First-principles data

Formula & Space group & Case & Theory & Remark & Result \\
\hline
double perovskite Ba$_2$SmSbO$_6$ & - & hole carriers & HSE06 & - & S at carrier concentration 1e+18 cm⁻³ and T = 900 K 857 uV/K; S at carrier concentration 1e+19 cm⁻³ and T = 900 K 659 uV/K; S at carrier concentration 1e+20 cm⁻³ and T = 900 K 460 uV/K; S at carrier concentration 1e+21 cm⁻³ and T = 900 K 263 uV/K \\
Ruddlesden–Popper Li$_2$La$_2$Ti$_3$O$_{10}$ & - & electrons as charge carriers & r²SCAN with spin–orbit coupling & - & S at carrier concentration 1e+18 cm⁻³ and T = 900 K -594 uV/K; S at carrier concentration 1e+19 cm⁻³ and T = 900 K -396 uV/K; S at carrier concentration 1e+20 cm⁻³ and T = 900 K -206 uV/K; S at carrier concentration 1e+21 cm⁻³ and T = 900 K -86 uV/K \\
RbCd(CO3)F & P-6c2 & electrons & HSE06 with spin–orbit coupling & - & S at carrier concentration 1e+18 cm⁻³ and T = 900 K -562 uV/K; S at carrier concentration 1e+19 cm⁻³ and T = 900 K -365 uV/K; S at carrier concentration 1e+20 cm⁻³ and T = 900 K -180 uV/K \\
SrLaAuS3 & Cmcm & electrons & r²SCAN with spin–orbit coupling & - & S at carrier concentration 1e+18 cm⁻³ and T = 900 K -580 uV/K; S at carrier concentration 1e+19 cm⁻³ and T = 900 K -386 uV/K; S at carrier concentration 1e+20 cm⁻³ and T = 900 K -220 uV/K; S at carrier concentration 1e+21 cm⁻³ and T = 900 K -105 uV/K \\
BaYZn$_3$GaO$_7$ & P6$_3$mc, No. 186 & hole carriers & r²SCAN with spin–orbit coupling & - & S at carrier concentration 1e+18 cm⁻³ and T = 900 K 833 uV/K; S at carrier concentration 1e+19 cm⁻³ and T = 900 K 634 uV/K; S at carrier concentration 1e+20 cm⁻³ and T = 900 K 436 uV/K; S at carrier concentration 1e+21 cm⁻³ and T = 900 K 236 uV/K \\
YAgSn & P6$_3$mc, No. 186 & hole carriers & r²SCAN with spin–orbit coupling & The undoped crystal's own electrons and holes change the coefficient by 10 μV/K or more up to 10²⁰ per cm³ at 300 K, up to 10²⁰ at 600 K and up to 10²¹ at 900 K, and the second set's often at heavier doping and lower temperature too. Those values, of which some even have their sign reversed, hang on the overlap, and on giving electrons and holes the same relaxation time. r2SCAN can close a real gap. HSE06 gives these bands no gap & S at carrier concentration 1e+18 cm⁻³ and T = 900 K -29 uV/K; S at carrier concentration 1e+19 cm⁻³ and T = 900 K -29 uV/K; S at carrier concentration 1e+20 cm⁻³ and T = 900 K -26 uV/K; S at carrier concentration 1e+21 cm⁻³ and T = 900 K 30 uV/K \\
Ba$_4$Mg(CN$_2$)$_4$F$_2$ & P2$_1$/c, No. 14 & electrons as charge carriers & HSE06 with spin–orbit coupling & - & S at carrier concentration 1e+18 cm⁻³ and T = 900 K -731 uV/K; S at carrier concentration 1e+19 cm⁻³ and T = 900 K -533 uV/K; S at carrier concentration 1e+20 cm⁻³ and T = 900 K -335 uV/K; S at carrier concentration 1e+21 cm⁻³ and T = 900 K -146 uV/K \\
cesium fluoborate & Pnma, No. 62 & hole carriers & HSE06 with spin–orbit coupling & The holes are so heavy that they may hop rather than move in bands, which the calculation assumes & S at carrier concentration 1e+18 cm⁻³ and T = 900 K 907 uV/K; S at carrier concentration 1e+19 cm⁻³ and T = 900 K 708 uV/K; S at carrier concentration 1e+20 cm⁻³ and T = 900 K 510 uV/K; S at carrier concentration 1e+21 cm⁻³ and T = 900 K 311 uV/K \\